AlGaSb2(1 0 2) slab (I-42d, no. 122); r2SCAN; surface energy σ 0.61 J/m²
Zn4Zr5Sc(1 1 0) slab (P4/mmm, no. 123), 9.2 Å film; HSE06 (remark: doubtful: it includes the strain energy of another functional's geometry); surface energy σ 1.65 J/m²